- Pb2SnZrS2O4 (I4/m): LDA volume of the conventional unit cell (Z = 2) 326.4 Å³
- Na2InAlTe4 (I-4): r2SCAN+rVV10 volume of the conventional unit cell 560.0 Å³, number of atoms in the cell 16
- FeN4 (P-1): r²SCAN volume of the conventional unit cell (Z = 1) 37.25 Å³
- RbLaS2 (R3m): rSCAN volume of the conventional unit cell (hexagonal axes, 12 atoms) 371.4 Å³
- GeNbAsO6 (P312): MACE-MPA-0 (machine-learned potential) volume of the conventional unit cell (9 atoms) 117.4 Å³, volume per atom 13.04 Å³
- Ir8Li3MgGe4 (I4/mmm): HSE06 volume of the conventional unit cell 421.5 Å³, number of atoms in the cell 32
- RhBiSe (P2_13): PBEsol volume of the conventional unit cell 247.6 Å³, number of formula units Z 4, volume per atom 20.64 Å³
- SrFe2N3 (Cc): r²SCAN volume of the conventional unit cell (24 atoms) 307.4 Å³, volume per atom 12.81 Å³
- Co2NbAl (I4/mmm): r²SCAN volume of the conventional unit cell 209.8 Å³, number of atoms in the cell 16
- NaCuZn3Te4 (P6_3mc): HSE06+D3 volume of the conventional unit cell (Z = 2) 451.4 Å³
- Al3N2As (I-4m2): HSE06 volume of the conventional unit cell 163.3 Å³, number of formula units Z 2, volume per atom 13.61 Å³
- Pt4AsN7 (R3): PBEsol volume of the conventional unit cell (hexagonal axes) 374.5 Å³, number of formula units Z 3
- Ba3La2Fe3O12 (P1): r2SCAN+U volume of the conventional unit cell (Z = 1) 293.0 Å³, volume per atom 14.65 Å³
- GaClF2 (C2/m): r2SCAN+rVV10 volume of the conventional unit cell 255.5 Å³, number of formula units Z 4, volume per atom 15.97 Å³
- YMg4Zn (Pmma): r²SCAN volume of the conventional unit cell 272.9 Å³, number of atoms in the cell 12
- CoPdNi2N (P4/mmm): MACE-MPA-0 (machine-learned potential) volume of the conventional unit cell (Z = 1) 53.80 Å³
- Ra2LaPtO6 (Fm-3m): r²SCAN volume of the conventional unit cell (Z = 4) 649.6 Å³, volume per atom 16.24 Å³
- YReN3 (Pnma): r²SCAN volume of the conventional unit cell 229.4 Å³, number of formula units Z 4
- GaBiTe2 (R-3m): AM05 volume of the conventional unit cell (hexagonal axes) 357.1 Å³, number of atoms in the cell 12
- In2Ga4O9 (P-3c1): r²SCAN volume of the conventional unit cell 318.9 Å³, number of formula units Z 2
- BaMgSi (P4/nmm): PBEsol volume of the conventional unit cell (Z = 2) 163.4 Å³
- SrCu3InS4 (Ama2): SevenNet-l3i5 (machine-learned potential) volume of the conventional unit cell 741.5 Å³, number of atoms in the cell 36, volume per atom 20.60 Å³
- Hg3P2 (Pn-3m): LDA volume of the conventional unit cell (10 atoms) 236.1 Å³
- NiRhGe2 (Pmc2_1): r²SCAN volume of the conventional unit cell 113.8 Å³, number of formula units Z 2, volume per atom 14.22 Å³
- TiV3 (Immm): r²SCAN volume of the conventional unit cell (8 atoms) 118.8 Å³
- Mn2Al3 (I4/mmm): r²SCAN volume of the conventional unit cell 141.9 Å³, number of formula units Z 2
- Sr2SbAsH2 (Pm): HSE06 volume of the conventional unit cell (6 atoms) 146.9 Å³
- Cu2HgGeSTe2Se (Cm): PET-OMat-S (machine-learned potential) volume of the conventional unit cell (16 atoms) 412.5 Å³
- Sr2PdCu (R3m): MS0 volume of the conventional unit cell (hexagonal axes, Z = 3) 389.1 Å³
- SbGa2AlN4 (P-42m): PET-MAD-S 1.6 (machine-learned potential) volume of the conventional unit cell 101.0 Å³, number of formula units Z 1, volume per atom 12.63 Å³
- La2TiIr3Si4 (P-4m2): r²SCAN volume of the conventional unit cell (10 atoms) 181.9 Å³
- Ti2Nb2WRu3 (P4mm): r²SCAN volume of the conventional unit cell 123.7 Å³, number of formula units Z 1